Computed values

Q: What does PBE give for In2GaSb3 (space group I-4m2)?
A: The conventional cell volume (Z = 2) is 411.7 Å³.

Task: estimate the PBEsol result for Mn4Co3Ni (space group I4/mmm).
Answer: unit cell volume (Z = 2) 181.2 Å³

Q: What does r2SCAN+U+rVV10 give for RbVCl3 (space group P63/mmc)?
A: The unit cell volume (10 atoms) is 251.7 Å³.

Q: What does r2SCAN give for La2Rh2AuSi3 (space group Amm2)?
A: The volume of the conventional unit cell is 311.8 Å³ and the number of formula units Z is 2.